{"formula": "YGe3", "sg": "Cmcm", "xc": "PBEsol", "magnetic moment [μB/formula unit]": 0.00}
{"formula": "VMoCo2Si2", "sg": "P-4m2", "xc": "AM05", "magnetic moment [μB/formula unit]": 0.00}
{"formula": "tetragonal HfCuGe", "sg": "I4/mmm", "xc": "PBEsol", "magnetic moment [μB/formula unit]": 0.00}
{"formula": "monoclinic MgCd₇O₈", "sg": "Cm", "xc": "HSEsol", "magnetic moment [μB/formula unit]": 0.00}
{"formula": "monoclinic NiPdO₄", "sg": "P2/c", "xc": "r2SCAN", "magnetic moment [μB/formula unit]": 0.00}
{"formula": "monoclinic Fe₈Co₂Si", "sg": "C2/m", "xc": "HISS", "magnetic moment [μB/formula unit]": 26.17}
{"formula": "tetragonal TmZnSn₂", "sg": "P4/nmm", "xc": "PBEsol+SOC", "remark": "other calculations of this phase find no net moment", "magnetic moment [μB/formula unit]": 1.08}
{"formula": "Mg2FeGaMo2O8", "sg": "Imm2", "xc": "r²SCAN+U", "magnetic moment [μB/formula unit]": 0.00}
{"formula": "CrB3P5", "sg": "P3m1", "xc": "r2SCAN", "magnetic moment [μB/formula unit]": 0.00}
{"formula": "SrZnAs2", "sg": "Imm2", "xc": "r2SCAN", "magnetic moment [μB/formula unit]": 0.00}
{"formula": "tetragonal CdZnSe₂", "sg": "P4̄m2", "xc": "r²SCAN+rVV10", "magnetic moment [μB/formula unit]": 0.00}
{"formula": "tetragonal Pb₂CoMgO₄", "sg": "P4/mmm", "xc": "PBE", "remark": "another spin order may be lower", "magnetic moment [μB/formula unit]": 0.64}
{"formula": "Os3Rh", "sg": "P-6m2", "xc": "r2SCAN", "magnetic moment [μB/formula unit]": 0.00}
{"formula": "monoclinic Mn₃SiSe₅", "sg": "P2₁/c", "xc": "r²SCAN+rVV10", "magnetic moment [μB/formula unit]": 0.00}
{"formula": "orthorhombic CuHgI₃", "sg": "C222₁", "xc": "r²SCAN+rVV10", "magnetic moment [μB/formula unit]": 0.00}
{"formula": "NaFe2GeN", "sg": "Cmcm", "xc": "r2SCAN", "magnetic moment [μB/formula unit]": 0.00}